{"compound": "LiScSe2", "space_group": "No. 10", "method": "r²SCAN+rVV10", "volume of the conventional unit cell (Z = 3) [Å³]": 242.5, "volume per atom [Å³]": 20.21}
{"compound": "Sr2RuGaO6", "space_group": "No. 225", "method": "HSE06 hybrid DFT", "remark": "not the ground state", "volume of the conventional unit cell (40 atoms) [Å³]": 471.9}
{"compound": "MgLaYAl", "space_group": "F-43m", "method": "DFT (PBEsol)", "volume of the conventional unit cell (Z = 4) [Å³]": 416.0, "volume per atom [Å³]": 26.00}
{"compound": "Mg2NbN3", "space_group": "Cmcm", "method": "r2SCAN meta-GGA", "volume of the conventional unit cell (24 atoms) [Å³]": 294.0}
{"compound": "Ag2CdGeTe2Se2", "space_group": "No. 5", "method": "r²SCAN+rVV10", "volume of the conventional unit cell (Z = 2) [Å³]": 456.6, "volume per atom [Å³]": 28.54}
{"compound": "SrMg8Hg3Se12", "space_group": "No. 1", "method": "HSEsol", "volume of the conventional unit cell (24 atoms) [Å³]": 658.1}
{"compound": "ZnCdAl3GaO8", "space_group": "No. 2", "method": "r²SCAN+D3(BJ)", "volume of the conventional unit cell [Å³]": 141.9, "number of formula units Z": 1}
{"compound": "Hg2AlBr5", "space_group": "No. 20", "method": "HSEsol", "volume of the conventional unit cell [Å³]": 1226, "number of atoms in the cell": 32}
{"compound": "K2WSe4", "space_group": "No. 62", "method": "r²SCAN+rVV10", "volume of the conventional unit cell [Å³]": 862.4, "number of atoms in the cell": 28}
{"compound": "ThTe2", "space_group": "No. 85", "method": "r²SCAN+rVV10", "volume of the conventional unit cell [Å³]": 1005, "number of formula units Z": 10}
{"compound": "chalcopyrite BeCN2", "method": "r2SCAN meta-GGA", "volume of the conventional unit cell (16 atoms) [Å³]": 97.60}
{"compound": "GaB12C2", "space_group": "No. 166", "method": "DFT (PBEsol)", "volume of the conventional unit cell (hexagonal axes, Z = 3) [Å³]": 350.8}
{"compound": "YNbS4", "space_group": "No. 13", "method": "r2SCAN meta-GGA", "volume of the conventional unit cell [Å³]": 262.1, "number of formula units Z": 2, "volume per atom [Å³]": 21.84}
{"compound": "Cs2Au", "space_group": "P-3m1", "method": "r²SCAN+rVV10", "volume of the conventional unit cell [Å³]": 194.8, "number of atoms in the cell": 3}
{"compound": "Rb2Ba2(O2)3", "space_group": "I213", "method": "r2SCAN meta-GGA", "volume of the conventional unit cell [Å³]": 714.0, "number of atoms in the cell": 40}
{"compound": "K2CdAu2(CN)6", "space_group": "C2/m", "method": "r2SCAN meta-GGA", "volume of the conventional unit cell (34 atoms) [Å³]": 685.4}
{"compound": "In2GaN2As", "space_group": "No. 44", "method": "DFT (PBEsol)", "volume of the conventional unit cell (12 atoms) [Å³]": 210.1}
{"compound": "CsRbSr2Cl6", "space_group": "Amm2", "method": "DFT (PBE)", "remark": "doubtful", "volume of the conventional unit cell [Å³]": 690.3, "number of atoms in the cell": 20}
{"compound": "MgNiZrO4", "space_group": "No. 51", "method": "r²SCAN+U", "volume of the conventional unit cell [Å³]": 802.9, "number of atoms in the cell": 70}
{"compound": "YZrCu2Ga2", "space_group": "No. 187", "method": "HSE06 hybrid DFT", "volume of the conventional unit cell (6 atoms) [Å³]": 108.7, "volume per atom [Å³]": 18.12}
{"compound": "ordered W0.875Mo0.125", "space_group": "No. 12", "method": "PET-OMat-S (machine-learned potential)", "volume of the conventional unit cell (16 atoms) [Å³]": 258.0}
{"compound": "CaCdO2", "space_group": "No. 141", "method": "r2SCAN meta-GGA", "volume of the conventional unit cell (16 atoms) [Å³]": 213.6}
{"compound": "La8As4Sb3P", "space_group": "No. 139", "method": "DFT (PBEsol)", "volume of the conventional unit cell [Å³]": 965.8, "number of formula units Z": 2}
{"compound": "Hf3TiC2N2", "space_group": "P4mm", "method": "MACE-MPA-0 (machine-learned potential)", "volume of the conventional unit cell [Å³]": 93.04, "number of formula units Z": 1}